| Compound | Space group | Case | Theory | Result |
|---|---|---|---|---|
| Ruddlesden-Popper Sr2TiO4 | I4/mmm | holes | HSE06 + spin-orbit coupling | Seebeck coefficient at 300 K (doping 1e+18 per cm³) 649 μV/K; Seebeck coefficient at 300 K (doping 1e+19 per cm³) 451 μV/K; Seebeck coefficient at 300 K (doping 1e+20 per cm³) 260 μV/K; Seebeck coefficient at 300 K (doping 1e+21 per cm³) 115 μV/K |
| Mg<sub>14</sub>NiFeO<sub>16</sub> | P4/mmm, No. 123 | - | r²SCAN | Neel temperature 60 K; mean field temperature 244 K; Curie Weiss temperature -215 K; magnon bandwidth 69 meV; fastest magnon speed 24 km/s; slowest magnon speed 4.5 km/s |
| Ca<sub>3</sub>Al<sub>2</sub>P<sub>4</sub> | C2/c, No. 15 | P vacancy (Vac<sub>P</sub>) diffusion, ion charge: -3, path: the easiest | HSE06 on a learned potential's paths | migration barrier 0.88 eV |
| Dy<sub>2</sub>Fe<sub>17</sub>C<sub>3</sub> | R-3m, No. 166 | - | r²SCAN | shear modulus 82 GPa; Young's modulus 210 GPa |